Calculated properties

[r2SCAN] tetragonal AgIn2LiS4 [I-42m, #121]: electron density of states mass = 0.23 m_e, effective density of conduction states at 300 K = 2.7e+18 per cm³, distance to the next conduction band = 1.78 eV, hole mass = 1.1 m_e, hole density of states mass = 3.5 m_e, effective density of valence states at 300 K = 1.6e+20 per cm³
[r2SCAN+U] Li3Mg2WO6 [C2/m]: electron density of states mass = 7.3 m_e, effective density of conduction states at 300 K = 5e+20 per cm³, distance to the next conduction band of its spin = 0.16 eV, hole mass = 16 m_e, hole density of states mass = 19 m_e, effective density of valence states at 300 K = 2e+21 per cm³
[r2SCAN] orthorhombic CsCu3S5Sc2 [Cmcm, #63]: electron density of states mass = 3.4 m_e, effective density of conduction states at 300 K = 1.5e+20 per cm³, distance to the next conduction band = 0.00 eV, hole mass = 1.1 m_e, hole density of states mass = 1.4 m_e, effective density of valence states at 300 K = 4e+19 per cm³
[r2SCAN] monoclinic Cu2O7Sr4 [P2_1/c, #14]: electron density of states mass = 5.9 m_e, effective density of conduction states at 300 K = 3.6e+20 per cm³, distance to the next conduction band = 0.00 eV, hole mass = 1.9 m_e, hole density of states mass = 2.6 m_e, effective density of valence states at 300 K = 1.1e+20 per cm³
[r2SCAN+rVV10] monoclinic As6Pa2Rb3U [C2/m, #12]: electron density of states mass = 12 m_e, effective density of conduction states at 300 K = 1e+21 per cm³, distance to the next conduction band of its spin = 0.00 eV, distance to the conduction bottom of the other spin = 0.42 eV, hole mass = 2.1 m_e, hole density of states mass = 4.3 m_e
[r2SCAN] tetragonal Li2Na4O5Sn [I4mm, #107]: electron density of states mass = 0.44 m_e, effective density of conduction states at 300 K = 7.4e+18 per cm³, distance to the next conduction band = 3.63 eV, hole mass = 3.2 m_e, hole density of states mass = 3.4 m_e, effective density of valence states at 300 K = 1.5e+20 per cm³
[r2SCAN] La5AlSi2O13 [Pm]: electron density of states mass = 6.6 m_e, effective density of conduction states at 300 K = 4.3e+20 per cm³, distance to the next conduction band = 0.01 eV, hole mass = 2.4 m_e, hole density of states mass = 3.7 m_e, effective density of valence states at 300 K = 1.8e+20 per cm³
[r2SCAN+U] triclinic As2Co2O5 [P-1, #2]: electron density of states mass = 7.8 m_e, effective density of conduction states at 300 K = 5.5e+20 per cm³, distance to the next conduction band of its spin = 0.10 eV, distance to the conduction bottom of the other spin = 0.26 eV, hole mass = 12 m_e, hole density of states mass = 7.4 m_e